Simulation summary

ZnGeAsP (R3m) by r2SCAN meta-GGA => occupied As 4s band center relative to the Fermi level -11.62 eV, number of electrons in occupied 4p states per As atom 3.6, occupied As 4p band center relative to the Fermi level -3.88 eV, number of electrons in occupied 3p states per P atom 4.3, occupied P 3p band center relative to the Fermi level -3.14 eV